orthorhombic CuAlTeS (space group I2₁2₁2₁); r²SCAN; mean atomic volume: 23 Å^3/atom
tetragonal Sc₃TiIr₄ (space group P4/mmm); r²SCAN; shortest Ti–Ir bond length: 2.66 Å; shortest Sc–Ir bond length: 2.75 Å
monoclinic CaMg₂Ga₂N₄ (space group Cm), (010) slab, terminated by CaMg₂Ga₂N₄ over CaMg₂Ga₂N₄; r²SCAN; surface relaxation Δz of the outer Ca atoms (relative to the slab center, outward positive): -0.28 Å
tetragonal Sn₅Ge₃O₈ (space group I4mm); HSE; theoretical energy band gap: 1.1 eV
La12Sn5S28 (space group P1); HSE; theoretical E_gap with SO coupling: 2.39 eV
orthorhombic Ra₂YMoO₆ (space group Immm); r2SCAN+U; critical temperature for antiferromagnetic order: 6.9 K; T_ord (mean field): 10 K; paramagnetic Curie temperature θ_p: -16 K; energy span of the magnon dispersion: 6.7 meV; maximum magnon propagation speed: 5.6 km/s; lowest magnon velocity: 1.1 km/s
tetragonal La₂SiON₂Cl₂ (space group I4̄), (101) slab; r²SCAN (remark: may be polar); surface energy per unit area: 1.2 J/m^2
Ca3Al2As4 (space group C2/c); r2SCAN+rVV10; mean atomic volume: 24 Å^3/atom